Calculated properties

crystal, system, theory, remark, effective correlation energy U (charge -3) [eV]
amorphous La2Si2O7, "Si vacancy, mean over sites", DFT-HSE06, this method failed its lab check; a learned potential made the glass, -0.84